DFT results

lead mercury zinc sulfide PbHg2ZnS4 (I-42m) / DFT-PBEsol / bulk modulus 56 GPa
F-43m SiC(100) on Pa-3 PtAs2(100) / r2SCAN+rVV10 with HSE06 band edges / valence offset (film less substrate) -1.48 eV / conduction offset (film less substrate) 0.0253 eV
calcium yttrium telluride CaY2Te4 (Imma) / r2SCAN+rVV10 / mean Bader basin volume (Ca) 14.6 Å³ / mean Bader basin volume (Y) 16.4 Å³ / mean Bader basin volume (Te) 47.7 Å³
Sr2RhAu3Sn4 (P-4m2) / DFT (r2SCAN) / reflectance (450 nm) 45 % / reflectance (550 nm) 50 % / reflectance (633 nm) 57 % / reflectance (650 nm) 60 %